Calculated properties

[r²SCAN] triclinic Sr2AgF7 (space group #2): calculated least direct gap = 1.34 eV
[r2SCAN+rVV10] La(111) on top of B-terminated Mo2B(001): work of separation = 3.15 J/m², work of adhesion (at most twice the metal's surface energy) = 1.70 J/m², contact angle = 0 degrees, spacing = 2.02 Å
[r²SCAN] trigonal CoCuGa3 (space group #156): density = 7.89 g/cm³, energy above competing phases = -20 meV/atom, cohesive energy = 3.61 eV/atom, states at Fermi level = 0.25 per eV per atom
[r²SCAN] orthorhombic Sr3Ca4Sn3N2 (space group #65): field gradient Vzz (N) = -0.78 ×10²¹ V/m², field gradient's asymmetry (N) = 0.31, quadrupole coupling size (N) = 0.384 MHz, highest NQR line (N) = 0.318 MHz
[r²SCAN] rhombohedral Ba2Au15In2 (space group #166): quadrupole coupling size (In) = 198 MHz, highest NQR line (In) = 33.0 MHz
[r²SCAN] rhombohedral BaPbTe2 (space group #166): mean electron mass = 0.24 electron masses
[r²SCAN] Pu3BiH3 (space group Pm-3n): site moments (Pu) = 4.55 μB, site moments (Bi) = -0.17 μB, site moments (H) = 0.04 μB
[LDA] cubic TiCu3 (space group #221) (remark: doubtful; without LO-TO splitting): top optical phonon = 244 cm⁻¹
[r²SCAN] monoclinic Cu7Au3Al4 (space group #12): nearest neighbours (Cu–Cu) = 2.44 Å, nearest neighbours (Cu–Al) = 2.47 Å, nearest neighbours (Cu–Au) = 2.61 Å, nearest neighbours (Au–Al) = 2.69 Å
[r²SCAN] cubic AgIn7 (space group #225): mean Bader charge (Ag) = -0.21 e, mean Bader charge (In) = 0.03 e
[r2SCAN with HSE06 band edges] tetragonal Zn2SnSiAs4 (space group #82), missing Zn atom, site 2a at 0 0 0, in the growth that favours it most (remark: further charges may be stable): formation energy with Fermi level at valence band top (charge +1) = 2.06 eV, formation energy with Fermi level at valence band top (charge -2) = 2.55 eV
[r²SCAN] tetragonal IrCu4Zn5 (space group #123): states at the Fermi level = 0.25 per eV per atom